First-principles data

* trigonal Sr5PbSe6 (P-31m), at the lattice parameters of Sr5PbTe6: r2SCAN bulk modulus 17 GPa
* La6WO12 (R-3), neutral O vacancy, site 18f at 0.04 0.86 0.89, O-rich: r2SCAN energy of formation 6.0 eV
* rhombohedral MnPdTe2 (R3m), free-standing 2D crystal, 2L: r²SCAN+rVV10 energy of cleavage 0.4 J/m²
* CaMg2NBi (P4/mmm), on the lattice of CaMg2NSb: r2SCAN ⟨d_NN⟩ 2.420 Å, Bi-site bond length averaged over the 12 nearest neighbours 3.209 Å
* trigonal YScAu2Ge2 (P3m1), +1.6% equibiaxial strain in (0001): PBEsol min. optical phonon freq. at Γ (imag. as negative) 68.99 cm-1
* Tl2Cu2HfS4 (C2/m): r2SCAN ΔE_hull 5 meV per atom, cohesive energy (E_coh) 4.24 eV atom⁻¹, crystallographic density D_x 7.37 g/cm3, SOC-corrected formation energy -0.857 eV atom⁻¹
* Y6CoI10 (P-1), neutral Y-on-I antisite (site 3 of 5), 34-atom cell, from the pure elements: r²SCAN+rVV10 (remark: doubtful: it includes the strain energy of another functional's geometry) energy of formation 4.6 eV
* orthorhombic BaSi6ON8 (Imm2): r2SCAN electron-phonon contribution to the band gap temperature coefficient at room temperature (fixed lattice) -0.70 meV/K, electron-phonon zero-point renormalization of the band gap (fixed lattice) -468 meV, electron-phonon renormalization of the band gap at room temperature (fixed lattice) -598 meV
* monoclinic Zr2Ti2C3 (C2/m): r2SCAN intraband plasma frequency Ω_p 3.5 eV, Fermi-surface rms of the electron group velocity 0.40 ×10⁶ m/s, Allen–Dynes logarithmically averaged phonon energy 39 meV, root-mean-square phonon energy ħω_2 weighted by electron–phonon coupling 48 meV, Eliashberg function moment 2∫ω α²F(ω) dω 650 meV², phonon energy at 50% of the integrated e-ph coupling strength λ 36 meV
* tetragonal ScPt12Sn3 (P4/mmm): r2SCAN mean atomic volume 16 Å³ per atom
* tetragonal La2MgCoSb (P4/mmm): r²SCAN+rVV10 mean atomic volume 26 Å³ per atom
* monoclinic Cs2Ag2MnCl6 (C2/m): r²SCAN+U+rVV10 b-axis hole effective mass 2.1 m_0, m_h at 8° to [100] 3.8 m_0, hole effective mass at 8° from the normal to the ab plane 41 m_0
* triclinic C2H10K4N2OPbSe4 (P-1): r²SCAN+rVV10 shifted to the HSE06 gap computed E_onset − E_g 0.00 eV, energy at which direct absorption first reaches 10 per micrometre 2.42 eV, 589 nm absorption coefficient due to k-conserving transitions 0.00 per μm, maximum theoretical PV efficiency for a 0.5-micrometer-thick absorber (direct absorption only) 17.5 %
* monoclinic Mo4TeSSe6 (Cm): r²SCAN+D3(BJ) m_e* 0.75 m_0
* orthorhombic AgSe3I (Pmna): r²SCAN+rVV10 shifted to the HSE06 gap refractive index n_a at 589 nm 3.11, refractive index for 589 nm light polarised parallel to the b-axis 2.67, refractive index n_c at 589 nm 3.38
* tetragonal SrPd2GaSb (P4/nmm): r2SCAN ε_2 at 0.5 eV excluding the intraband (Drude) term 49, ε_2 at 0.75 eV excluding the intraband (Drude) term 48, ε_2 at 1 eV excluding the intraband (Drude) term 31, ε_2 at 1.25 eV excluding the intraband (Drude) term 20, ε_2 at 1.5 eV excluding the intraband (Drude) term 16, ε_2 at 2 eV excluding the intraband (Drude) term 9.1
* orthorhombic La3TiO6 (Cmc21): r²SCAN+U computed nonpolar reference bandgap 1.48 eV
* Al2SbAs (P-4m2), Si on Al's site, in the growth that favours it most: r²SCAN+rVV10 with HSE06 band edges E_f(q = +1, E_F = E_VBM) 0.07 eV, E_f(q = 0, E_F = E_VBM) 1.38 eV
* orthorhombic CuW3 (Immm): r2SCAN formation energy from the elements 0.4 eV atom⁻¹
* orthorhombic Zr2Rh5Sn (Pbam): r2SCAN ε_1 at 633 nm 15, absorptive part ε_2 of the complex permittivity for 633 nm light 32
* Zr4SiC2Sb (P-6m2): r2SCAN shear modulus 73.7 GPa, E-modulus 190 GPa, Poisson coefficient 0.29, crystallographic density D_x 6.55 g/cm3, bulk modulus B 149 GPa, universal anisotropic index 0.63
* Cs2MnRhH6 (P-3m1): r2SCAN Mn-3d N(E_F) per eV per Mn atom 0.51, Rh-4d N(E_F) per eV per Rh atom 0.52, H-1s N(E_F) per eV per H atom 0.085
* trigonal RbInBr3 (P-3): r²SCAN+rVV10 shortest In–Br bond length 2.61 Å, shortest Rb–Br bond length 3.35 Å
* tetragonal Sc2HfCu (110) surface (P4/mmm), 8.9 Å thin film: LDA work function 2.9 eV